Q: What does r²SCAN give for monoclinic Ca2GaGeN [P21/m, No. 11]?
A: The electronic part of the relative permittivity (ε_el) is 11.41, the wavenumber of the lowest optical phonon at the Γ point is 70 cm-1 and the highest zone-centre phonon wavenumber with the longitudinal-optical (LO) correction is 697 cm-1.

Task: estimate the r²SCAN result for sulvanite-type Cu3VSe4.
Answer: electronic part of the relative permittivity (ε_el) 7.75, wavenumber of the lowest optical phonon at the Γ point 76 cm-1, highest zone-centre phonon wavenumber with the longitudinal-optical (LO) correction 353 cm-1 and Pekar factor 1/ε_∞ − 1/ε_0 0.0065

Task: estimate the r²SCAN result for ScPS4 [P-1].
Answer: electronic part of the relative permittivity (ε_el) 5.44